Calculations on Sc6ZrIn [P4/mmm, No. 123] with r²SCAN yield a magnetic moment of 0.00 μB per atom.